Simulation summary

r²SCAN run on Ga3RuSc (space group Pm-3m, no. 221) finished: energy of the highest-frequency phonon mode = 36 meV
PBEsol+SOC run on TiHf2N (space group Immm, no. 71) finished: energy of the highest-frequency phonon mode = 80 meV
r²SCAN run on rock-salt ScBi (space group Fm-3m) finished: energy of the highest-frequency phonon mode = 28 meV
PBEsol+SOC run on Al3Ta5C (space group P63/mcm, no. 193) finished: energy of the highest-frequency phonon mode = 90 meV
r²SCAN run on Ga2Ni3Ca (space group P6/mmm, no. 191) finished: energy of the highest-frequency phonon mode = 39 meV
PBEsol on HSE06 bands+SOC run on α-lithium oxide, holes (remark: The power factor isn't converged with the carriers' mesh of wavevectors) finished: energy of the highest-frequency phonon mode = 91 meV
PBEsol on HSE06 bands run on gallium phosphide, electrons (remark: The power factor isn't converged with the carriers' mesh of wavevectors) finished: energy of the highest-frequency phonon mode = 48 meV
r²SCAN run on MgNiGe (space group Pnma) finished: energy of the highest-frequency phonon mode = 38 meV
r²SCAN run on Cu2Pt3Ba (space group P6/mmm, no. 191) finished: energy of the highest-frequency phonon mode = 31 meV
PBEsol+SOC run on Ag3Sn (space group I4/mmm) finished: energy of the highest-frequency phonon mode = 20 meV
r²SCAN run on Sn3PdBa (space group I4mm, no. 107) finished: energy of the highest-frequency phonon mode = 22 meV
PBEsol on HSE06 bands+SOC run on chalcopyrite magnesium germanium phosphide, holes finished: energy of the highest-frequency phonon mode = 51 meV
PBEsol+SOC run on Mo2W3Nb2 (space group R-3m, no. 166) finished: energy of the highest-frequency phonon mode = 33 meV
PBEsol+SOC run on PtSnSi (space group R-3m) finished: energy of the highest-frequency phonon mode = 46 meV